Simulation summary

| Crystal | Symmetry | Method | Remark | Result |
|---|---|---|---|---|
| VZrTa2N4 | P4mm | vdW-DF-cx | not the ground state; doubtful | electronic DOS in a window of about ±0.2 eV centered on the Fermi energy 0.542 states/eV per atom |
| NdPrO2Cl2 | P4mm | HSE | 4f levels left out | theoretical VBM–CBM gap 6.0 eV |